DFT results

Al2AsSb [R3m] was studied in DFT-LDA, where its conventional cell volume (hexagonal axes) equals 306.6 Å³ and its number of atoms in the cell equals 12. B2 AlPt [Pm-3m] was studied in GGA-PBEsol, where its unit cell volume (Z = 1) equals 28.78 Å³. Bi4Mn4Ni [P63/mmc] was studied in r²SCAN, where its unit cell volume equals 396.2 Å³ and its number of formula units Z equals 2. NW3 [P6322] was studied in r²SCAN, where its cell volume V equals 106.3 Å³ and its number of formula units Z equals 2. Within GGA-PBEsol, Co5Al6 [Immm] is found to have a unit cell volume (22 atoms) of 266.3 Å³ and a volume per atom of 12.11 Å³. Ag2CdSnSe2S2 [P2/m] was studied in r²SCAN+rVV10, where its volume of the conventional unit cell equals 166.6 Å³ and its number of formula units Z equals 1. Within GGA-PBE, AlAsIn3P3 [Pmmm] is found to have a unit-cell volume of 166.4 Å³ and a number of atoms in the cell of 8. Within PET-OMAD-S (machine-learned potential), NbRhIr2 [P4/mmm] is found to have a cell volume (Z = 1) of 58.01 Å³ and a volume per atom of 14.50 Å³. Within r²SCAN, C4CrTa3 [R-3m] is found to have a unit-cell volume (hexagonal axes, Z = 3) of 255.6 Å³. Within GGA-PBE, CaGeO3 [R-3] is found to have a cell volume (hexagonal axes) of 360.0 Å³, a number of formula units Z of 6 and a volume per atom of 12.00 Å³. F6Mg4O [P42/nmc] was studied in DFT-LDA, where its volume of the conventional unit cell equals 222.8 Å³, its number of atoms in the cell equals 22 and its volume per atom equals 10.13 Å³. As2Sr3 [P-3m1] was studied in r²SCAN (remark: doubtful: it relaxed to a cell whose proportions differ from the given one's by over 8%), where its volume of the conventional unit cell equals 168.0 Å³ and its number of atoms in the cell equals 5. Within MEAM (force field), α-Ti is found to have a cell volume (2 atoms) of 35.22 Å³. Within MACE-MPA-0 (machine-learned potential), InLaRh2Sb [I4mm] is found to have a volume of the unit cell of 226.1 Å³ and a number of formula units Z of 2. CoFe3 [P4/mmm] was studied in EAM (force field), where its volume of the unit cell (Z = 1) equals 46.16 Å³ and its volume per atom equals 11.54 Å³. LiNbO2 [P63/mmc] was studied in r²SCAN, where its volume of the unit cell (Z = 2) equals 76.16 Å³. Within Stillinger-Weber (force field), CdHg3S4 [Amm2] is found to have a conventional cell volume of 400.9 Å³ and a number of formula units Z of 2. BeO4Se [I-4] was studied in DFT-LDA, where its unit-cell volume equals 148.7 Å³ and its number of formula units Z equals 2. Br4CdRa [I41/a] was studied in r²SCAN+rVV10, where its unit cell volume equals 857.8 Å³, its number of formula units Z equals 4 and its volume per atom equals 35.74 Å³. Mn4Nb5W [P4/mmm] was studied in r²SCAN, where its cell volume (10 atoms) equals 148.0 Å³ and its volume per atom equals 14.80 Å³. AlBS3 [Cmc21] was studied in r²SCAN, where its unit cell volume equals 407.6 Å³ and its number of formula units Z equals 4. Within GGA-PBEsol, CoHfMnRh [F-43m] is found to have a unit-cell volume (16 atoms) of 227.8 Å³ and a volume per atom of 14.24 Å³. Within GGA-PBEsol, AgBr6K2Sb [Fm-3m] is found to have a unit-cell volume (Z = 4) of 1333 Å³. Within GGA-PBE, Sr2RuPbO6 [I4/m] is found to have a cell volume V of 289.1 Å³ and a number of formula units Z of 2. AsB4N3 [Imm2] was studied in PBE+D3(BJ), where its unit-cell volume equals 173.6 Å³ and its number of formula units Z equals 2. Within GGA-PBEsol, Al2Ga4N3PSb2 [Pm] is found to have a unit cell volume of 218.1 Å³ and a number of atoms in the cell of 12. BiCsLiTl [R3m] was studied in r²SCAN, where its volume of the conventional unit cell (hexagonal axes) equals 454.0 Å³ and its number of atoms in the cell equals 12. BrClNa6O2 [Cmmm] was studied in r²SCAN, where its unit cell volume equals 363.8 Å³ and its number of formula units Z equals 2. Within r²SCAN, AsF6Na [Fm-3m] is found to have a unit cell volume (Z = 4) of 513.9 Å³. Within GGA-PBEsol, C5Ta2V2W [R-3m] is found to have a unit cell volume (hexagonal axes, 30 atoms) of 299.5 Å³ and a volume per atom of 9.982 Å³. Within r²SCAN+rVV10, Hf5S2Se8 [C2/m] is found to have a unit cell volume of 741.5 Å³ and a number of atoms in the cell of 30. Within r²SCAN+U, CrF6Mg [R-3] is found to have a cell volume (hexagonal axes) of 288.0 Å³ and a number of atoms in the cell of 24.